monoclinic Zr6N5 (C2/m, #12) / r²SCAN / pressure derivative of the highest zone-centre vibrational frequency: 3.46 cm⁻¹ per GPa / mode Grüneisen parameter γi for the highest zone-centre optical mode: 1.47 / pressure coefficient of the highest-frequency Raman mode: 3.46 cm⁻¹ per GPa / min. mode Gruneisen parameter at Γ (wavenumbers over 50 cm⁻¹): 1.13 / B (hydrostatic compression): 226 GPa / ω_max(Γ) without LO-TO splitting: 533 cm^-1